First-principles data

r²SCANh run on Sc(BH4)3 (#226) finished: energy to give off H2 = 0.22 eV per molecule, mass that the first step gives off as H2 = 7.60 %